Calculated properties

ordered Cs₀.₅K₀.₅GaI₄ (R3̄); r²SCAN+rVV10; Ga–I nearest-neighbor distance 2.55 angstrom; K–I nearest-neighbor distance 3.49 angstrom; Cs–I nearest-neighbor distance 4.04 angstrom
barium telluride (P6₃/mmc), Na-for-Ba substitution (NaBa); r²SCAN+rVV10 with HSE06 band edges (remark: further charges may be stable); zero-phonon line for electron capture in charge state 0 1.81 eV; d_FC (electron capture, initial charge state 0) 0.35 eV; ⟨ħω⟩ (e⁻ capture, initial q = 0) 13 meV; lower limit on the Huang–Rhys factor for electron capture by a center of charge 0 26.6; classical ΔE_b for nonradiative electron capture at charge 0 1.51 eV; PL band maximum ħω_max for radiative capture of a CBM electron in charge state 0 1.46 eV
Bi₅Gd₃O₁₂ (I4̄3m), at 300 K; r2SCAN meta-GGA; cubic anharmonic force as a percentage of the harmonic force at classical thermal displacements 16; percent of heat-carrying phonon scattering due to four-phonon processes 8; percent of lattice heat conduction due to interband phonon tunneling 30
Zn₂YAl (Fm3̄m); DFT-LDA; bulk elastic modulus 87 GPa